the (100) HfNO₃Ta surface [P2₁, no. 4] was studied in r²SCAN, where its surface energy σ equals 1.6 J/m2.